{"formula": "RhCu₂Al₃", "sg": "#42", "xc": "DFT (PBE)", "unit cell volume [Å³]": 343.1, "number of formula units Z": 4}
{"formula": "WCu₂Ag", "sg": "#123", "xc": "r²SCAN+SOC", "unit cell volume (4 atoms) [Å³]": 56.09}